Calculated properties

CeHoH2I4 in P-6m2 by r²SCAN+rVV10 → local magnetic moment on Ce excluding the Ho 4f moments 0.93 μB